First-principles data

[r2SCAN] NaBrO2 in P21/c: cell volume (16 atoms) = 270.9 Å³
[rVV10] orthorhombic C2H2N2Se in Pnma: cell volume = 419.6 Å³, number of atoms in the cell = 28
[HSE06] orthorhombic Ge17Se3 in Pmma: cell volume (Z = 2) = 1022 Å³, volume per atom = 25.55 Å³
[PBE] Tm2SmNi4Ga4 in Immm: cell volume = 377.1 Å³, number of atoms in the cell = 22, volume per atom = 17.14 Å³
[r2SCAN] orthorhombic BeGa3Hf2Zr4 in Amm2: cell volume = 384.6 Å³, number of atoms in the cell = 20, volume per atom = 19.23 Å³
[PBEsol] diamond (C): cell volume = 44.92 Å³, number of atoms in the cell = 8, volume per atom = 5.615 Å³
[PBEsol] DyZnAl in P-62m: cell volume = 177.3 Å³, number of formula units Z = 3
[r2SCAN0] orthorhombic O32Sr23TlZr4 in Cmmm: cell volume (120 atoms) = 2060 Å³, volume per atom = 17.17 Å³
[r2SCAN] A-type Pr2O3 in P-3m1: cell volume (5 atoms) = 79.95 Å³
[r2SCANh] Mg2Nb2O7 in C2/m: cell volume = 294.8 Å³, number of formula units Z = 2
[r2SCAN] orthorhombic AuCu2Pt3 in Fddd: cell volume (Z = 8) = 698.9 Å³
[PET-OMAD-S+D3(BJ) (machine-learned potential)] tetragonal Br2ClCsPb in P4/mmm: cell volume (5 atoms) = 186.6 Å³
[HSE06] trigonal Pt2Zr3 in P-3m1: cell volume (Z = 1) = 107.8 Å³
[PBEsol] orthorhombic CrPt4V in Pmmn: cell volume (Z = 2) = 169.0 Å³
[BEEF-vdW] orthorhombic CoLa4Sb2 in Cmmm: cell volume (Z = 2) = 424.4 Å³, volume per atom = 30.31 Å³
[r2SCAN] Cu2GaAlOSe3 in P1: cell volume = 148.8 Å³, number of atoms in the cell = 8